La<sub>5</sub>Si<sub>2</sub>Bi (I4/mcm) by r2SCAN meta-GGA => net magnetic moment 2.11 μB per formula unit
NbMoB<sub>4</sub> (Immm) by r2SCAN meta-GGA => magnetic moment 0.00 μB per formula unit
GaZr<sub>2</sub>GeTe<sub>2</sub> (P-4m2) by r2SCAN meta-GGA => total magnetic moment 0.00 μB per formula unit
Ga<sub>7</sub>Ti<sub>2</sub>V<sub>7</sub>O<sub>32</sub> (P1) by r2SCAN meta-GGA => total magnetic moment per formula unit 0.00 μB